AuAsS (Pca21) | HSE06+SOC | conductivity-to-relaxation-time ratio (undoped, a direction, 600 K): 0.0026 ×10¹⁸ per Ω m s | conductivity-to-relaxation-time ratio (undoped, a direction, 900 K): 0.073 ×10¹⁸ per Ω m s | σb/τ (undoped, 600 K): 0.0018 ×10¹⁸ per Ω m s | σb/τ (undoped, 900 K): 0.054 ×10¹⁸ per Ω m s | undoped electrical conductivity over relaxation time along the c axis at 600 K: 0.0029 ×10¹⁸ per Ω m s | undoped electrical conductivity over relaxation time along the c axis at 900 K: 0.073 ×10¹⁸ per Ω m s
SnFe₂CrC (No. 12) | r2SCAN | mean Cr Bader volume: 10.6 Å3 | mean Fe Bader volume: 11.3 Å3 | mean Sn Bader volume: 20.4 Å3 | mean C Bader volume: 10.1 Å3
Sr₃BO₃P (No. 194), for T = 300 K | r2SCAN | frequency below which phonons contribute 50% of κL: 52 cm^-1 | frequency below which phonons contribute 90% of κL: 169 cm^-1
ordered BiOI₀.₅Br₀.₅ (No. 99) | r2SCAN+rVV10 | exfoliation energy (E_exf): 18.2 meV/Å² | energy per atom required to isolate a layer from the bulk: 47 meV atom⁻¹ | ΔV_vac across the monolayer: 0.24 eV
Ir₂RhTi₃ (No. 123) | r2SCAN | ε2^inter(3 eV): 24 | ε2^inter(5 eV): 13
Ga₃Co₄Ni₄LiO₁₆ (No. 5) | r2SCAN | atomic volume: 9.5 Å^3/atom
PbSr₂S₃ (No. 71) | r2SCAN+rVV10 | energy above the convex hull: 9 meV atom⁻¹ | energy of cohesion: 4.59 eV/atom | D_calc: 4.92 g/cm^3 | formation enthalpy with spin-orbit coupling: -1.840 eV/atom
monazite-type lead(II) selenate | r2SCAN | Pb 6s orbital occupancy per atom: 1.9 | normalized first moment of the occupied Pb 6s projected density of states about the VBM: -4.59 eV | Pb 6p orbital occupancy per atom: 0.8 | normalized first moment of the occupied Pb 6p projected density of states about the VBM: -3.33 eV | Se 4p orbital occupancy per atom: 1.4 | normalized first moment of the occupied Se 4p projected density of states about the VBM: -5.35 eV
InGaAs₂ (112) (P4̄m2) [zincblende (110)]/NiFe₂O₄ (100) (Imma) [spinel (110)] | r2SCAN+rVV10 | work of separation (WoS): 1.44 J/m² | shortest nearest-neighbor distance across the interface: 1.91 Å | interface dipole: -0.38 eV
Ni₂CuGe₄O₁₂ (No. 2) | r2SCAN+U | energy above the convex hull: 160 meV atom⁻¹ | D_calc: 5.11 g/cm^3
IrPCl2 (P3m1) | r2SCAN+rVV10 shifted to the HSE06 gap | static index of refraction (electronic only): 2.54 | ion-clamped dielectric constant: 6.46 | refractive index at 589 nm: 2.68 | double refraction at long wavelengths: 0.163 | optical anisotropy Δn (589 nm): 0.228 | Abbe number (νd): 14
GaMgY (No. 189) | r2SCAN | exothermicity of the reaction with Mg(s): 0.00 eV per Mg atom | first-step mass gain due to Mg uptake: 0.0 %
BiLaNa₂Se₄ (No. 10) | HSE06 | calculated smallest direct gap: 2.484 eV
Y₃LuO₆ (No. 5), antisite yttrium on the lutetium sublattice, lattice site 2a (0 0 0), growth environment most favourable for its incorporation | r2SCAN with HSE06 band edges (remark: further charges may be stable) | formation energy with the Fermi level at midgap: -0.09 eV
Sn₂Cu₂Ce (No. 129) | r2SCAN | magnetic moment: 0.00 μB/atom
TlCs₂Cl₅ (No. 107) | WC | hole effective mass (harmonic mean over directions): 2.493 m_0
CrFe₂O₅ (No. 63) | HSE06 | calculated minimum direct energy gap: 2.18 eV
cupric chromate (CuCrO₄) (No. 74) | r2SCAN+rVV10 | shear modulus μ: 30.7 GPa | modulus of elasticity in tension: 80.2 GPa | lateral contraction ratio ν: 0.31 | D_calc: 4.31 g/cm^3 | bulk modulus: 50.4 GPa | universal anisotropy factor AU: 3.6
Zr₂N (No. 141) | r2SCAN | plasma frequency along the a axis: 3.2 eV | ħω_p,c: 3.3 eV
Cu₃NiLa₂As₄ (No. 115) | r2SCAN | Bader partial charge averaged over La sites: 1.59 e | Bader partial charge averaged over Ni sites: -0.14 e | Bader partial charge averaged over Cu sites: 0.03 e | Bader partial charge averaged over As sites: -0.78 e
Ba2MnTeO6 (Fm-3m) | HSE06 (remark: not the ground state) | lowest optical phonon frequency at Γ (imaginary shown as negative): 100.2 cm^-1
ordered CuIn₀.₅Al₀.₅S₂ (No. 121), nitrogen substituting for sulfur | r2SCAN with HSE06 band edges (remark: further charges may be stable) | zero-phonon energy for electron capture at a centre of charge 0: 1.09 eV | relaxation energy for electron capture in charge state 0: 0.17 eV | mean phonon energy ħω for electron capture at q = 0: 39 meV | lower bound on the Huang–Rhys factor S for electron capture in charge state 0: 4.3 | classical energy barrier to non-radiative electron capture by the defect in charge state 0: 1.27 eV | photoluminescence peak energy for radiative recombination of a conduction-band electron with the defect in charge state 0: 0.92 eV
TaFeRhAl (F-43m) | r2SCAN+SOC | MAE per unit volume: -0.96 MJ/m³ | magnetocrystalline energy: -0.34 meV per magnetic atom
ScAl3Ga2N6 (P3m1) | HSE06 | E_f: -1.19 eV/atom
La2Si2O7 (P21) | PBEsol (remark: doubtful: two programs disagree under PBEsol) | average electron effective mass: 1.28 m_0
SnAu₂SrSe₄ (No. 23) | r2SCAN+rVV10 | shear modulus μ: 9.1 GPa | modulus of elasticity in tension: 24.9 GPa | lateral contraction ratio ν: 0.36 | D_calc: 6.87 g/cm^3 | bulk modulus: 29.2 GPa | universal anisotropy factor AU: 2.5
ν-DyBO3 (P-1) | r2SCAN | E_f: -3.37 eV/atom
double perovskite UMgSr₂O₆, oxygen monovacancy, Wyckoff 4e, x = 0.18, y = 0.21, z = 0.46 | r2SCAN with HSE06 band edges (remark: further charges may be stable) | emission linewidth at 300 K for hole capture by the +1 charge state: 0.62 eV
Fe₆Sc₂Ge₃ (No. 189) | r2SCAN | Fermi-level density of states: 0.58 per eV per atom
PbPdTi (No. 216), temperature: 300 | r2SCAN | r2SCAN-BTE phonon thermal conductivity at 300 K, maximised over all directions: 9.08 W/mK | κL (avg., isotopically pure, 300 K, r2SCAN-BTE): 9.24 W/mK | four-phonon contribution to the total scattering rate of heat-carrying phonons at 300 K (BTE, r2SCAN): 10.0 % | phonon mean-free-path at a normalised accumulated thermal conductivity of 0.5 at 300 K (Peierls–Boltzmann equation, r²SCAN): 131.6 nm | lattice contribution to the thermal conductivity along a at 300 K (Boltzmann transport, r2SCAN functional): 9.08 W/mK | BTE-calculated b-direction phonon thermal conductivity κph at 300 K in r2SCAN: 9.08 W/mK
cadmium metagermanate (CdGeO₃) (No. 15) | r2SCAN | energy above the convex hull: 5 meV atom⁻¹ | energy of cohesion: 4.33 eV/atom | D_calc: 5.94 g/cm^3 [observed: density = 5.7 g/cm³ (diopside type, direct density measurement)]
Sn₂RbBr₅ (No. 140) | r2SCAN+rVV10 | Bader partial charge averaged over Rb sites: 0.85 e | Bader partial charge averaged over Sn sites: 1.19 e | Bader partial charge averaged over Br sites: -0.64 e